DFT results

formula, space group, theory, result
fluorite-type barium dichloride, -, PBE, unit cell volume 403.7 Å³; number of atoms in the cell 12; volume per atom 33.64 Å³
monoclinic C14H24CoN2O15P4, "C2/c, monoclinic", rVV10, cell volume 2292 Å³; number of formula units Z 4; volume per atom 9.551 Å³
D8m pentavanadium trisilicide, -, PBEsol, unit-cell volume 405.8 Å³; number of atoms in the cell 32
tetragonal SnMo4O6 (tin molybdenum oxide), "P4/mbm, tetragonal", r²SCAN, unit cell volume 261.8 Å³; number of formula units Z 2
rhombohedral HgPtF6 (mercury platinum fluoride), "R-3m, rhombohedral", PBE, unit-cell volume (hexagonal axes) 427.0 Å³; number of formula units Z 3
monoclinic Mo4S7Se, "Cm, monoclinic", PBE+D3(BJ), unit-cell volume 421.5 Å³; number of atoms in the cell 24
monoclinic AlSr2GeAs, "P2_1/m, monoclinic", r²SCAN+rVV10, unit cell volume 293.3 Å³; number of formula units Z 2
orthorhombic Sr2Pd5As4 (strontium palladium arsenide), "Fmmm, orthorhombic", r²SCAN, volume of the conventional unit cell (Z = 4) 905.5 Å³
tetragonal NaCa2CmTe4, "I4/mmm, tetragonal", r²SCAN, volume of the conventional unit cell (16 atoms) 518.2 Å³; volume per atom 32.39 Å³
SiO2, Ima2, MACE-MPA-0 (machine-learned potential), unit cell volume (Z = 8) 445.7 Å³; volume per atom 18.57 Å³
orthorhombic BaLi2P2O7, "Cmm2, orthorhombic", r²SCAN, unit cell volume 285.8 Å³; number of formula units Z 2
monoclinic Zr8O3N, "C2/m, monoclinic", r²SCAN, unit cell volume (Z = 2) 388.1 Å³
hexagonal La-Sc-Cu compound LaScCu4, "P6/mmm, hexagonal", r²SCAN+rVV10, unit cell volume (Z = 1) 106.3 Å³; volume per atom 17.72 Å³
ErWC2, Pnma, r²SCAN, unit cell volume (Z = 4) 203.4 Å³
Sr2Zr3O8, C2/m, r²SCAN, unit cell volume 400.3 Å³; number of atoms in the cell 26; volume per atom 15.40 Å³
monoclinic TlBaMnBr5 (thallium barium manganese bromide), "C2/c, monoclinic", r²SCAN+U+rVV10, unit cell volume (32 atoms) 1229 Å³
orthorhombic Nb-Co compound Nb5Co, "Cmmm, orthorhombic", MACE-MPA-0 (machine-learned potential), volume of the conventional unit cell 202.9 Å³; number of formula units Z 2
triclinic C14H12N2Se4, "P-1, triclinic", r²SCAN+D4, conventional cell volume 350.2 Å³; number of atoms in the cell 32
Ba4Co2O7, Cmce, PBE+U, volume of the conventional unit cell (Z = 4) 870.0 Å³
BaCu2O2, I41/amd, SG4, unit cell volume (Z = 4) 320.5 Å³
rhombohedral Ba2FePtO6 (barium iron platinum oxide), "R-3m, rhombohedral", r²SCAN, cell volume V (hexagonal axes) 817.2 Å³; number of formula units Z 6
monoclinic Ti4C2O, "C2/m, monoclinic", r²SCAN, unit cell volume (Z = 2) 158.5 Å³
tetragonal SnHfGe2O8, "I-4m2, tetragonal", PBE, unit-cell volume 287.9 Å³; number of formula units Z 2
Sc4C3, I-43d, PET-OMat-S (machine-learned potential), cell volume V (Z = 4) 378.9 Å³
cubic NaMgAs (sodium magnesium arsenide), "F-43m, cubic", AM05, volume of the conventional unit cell (Z = 4) 276.5 Å³
PrFeSi, P4/nmm, PBEsol, cell volume 104.8 Å³; number of formula units Z 2
tetragonal In2CuPSe2, "I-4m2, tetragonal", HSE06, conventional cell volume 301.9 Å³; number of atoms in the cell 12
cubic CsKPbCl6 (cesium potassium lead chloride), "F-43m, cubic", HSEsol, unit cell volume 1083 Å³; number of formula units Z 4; volume per atom 30.07 Å³
tetragonal Sc-Hf-Rh-Zn compound ScHfRhZn, "P4mm, tetragonal", PBEsol, cell volume V (Z = 1) 68.58 Å³
tetragonal Ca-Y-Rh compound CaYRh2, "P4/mmm, tetragonal", PBEsol, unit cell volume (Z = 1) 77.09 Å³
hexagonal Cd(OH)Cl (cadmium hydroxide chloride), "P6_3mc, hexagonal", r²SCAN+rVV10, volume of the conventional unit cell 117.8 Å³; number of atoms in the cell 8; volume per atom 14.73 Å³
rhombohedral LiLu2O4H, "R3m, rhombohedral", PBE0, "unit cell volume (hexagonal axes, 24 atoms) 273.1 Å³"